Calculated properties

Formula & Symmetry & Functional & Result \\
\hline
NiAs-type scandium monotelluride & - & r²SCAN & volume of the unit cell 102.7 Å³; number of atoms in the cell 4 \\
LiNbO3-type lithium metatantalate & - & GGA-PBEsol & volume of the unit cell (hexagonal axes, 30 atoms) 315.8 Å³; volume per atom 10.53 Å³ \\
LaCuCl₄ & I4₁/amd & r2SCAN+rVV10 & volume of the unit cell (Z = 4) 642.2 Å³ \\
Y2FeIrGa4 & Amm2 & r²SCAN & volume of the unit cell (16 atoms) 288.6 Å³ \\
TaNbCN & R3m & PET-OMAD-S (machine-learned potential) & volume of the unit cell (hexagonal axes, Z = 3) 129.7 Å³; volume per atom 10.81 Å³ \\
Cs₂AuAs & Cmcm & SG4 & volume of the unit cell 562.5 Å³; number of formula units Z 4; volume per atom 35.16 Å³ \\
Y5Ge3 & P63/mcm & r²SCAN & volume of the unit cell 402.7 Å³; number of formula units Z 2 \\
tin(IV) oxide & I4/m & SevenNet-0+D3(BJ) (machine-learned potential) & volume of the unit cell (Z = 8) 368.7 Å³; volume per atom 15.36 Å³ \\
CdHg₄Se₂STe₂ & Cm & HSE & volume of the unit cell 617.6 Å³; number of atoms in the cell 20 \\
CsCl-type NiMn & - & r²SCAN & volume of the unit cell 24.96 Å³; number of atoms in the cell 2 \\
Ca₃BBiO₃ & P6₃/mmc & SCAN+rVV10 & volume of the unit cell 295.6 Å³; number of formula units Z 2; volume per atom 18.48 Å³ \\
B1 zirconium(III) nitride & - & TM & volume of the unit cell (8 atoms) 96.11 Å³; volume per atom 12.01 Å³ \\
GdPt & Pnma & r²SCAN & volume of the unit cell (8 atoms) 180.9 Å³ \\
caesium magnesium chloride & P6₃/mmc & PET-OMat-S (machine-learned potential) & volume of the unit cell 301.5 Å³; number of atoms in the cell 10 \\
SrRh₂Sb₂ & I4/mmm & r²SCAN & volume of the unit cell 228.5 Å³; number of formula units Z 2; volume per atom 22.85 Å³ \\
Nb₂S₉ & C2/c & HSE06+D3 & volume of the unit cell 1022 Å³; number of formula units Z 4; volume per atom 23.22 Å³ \\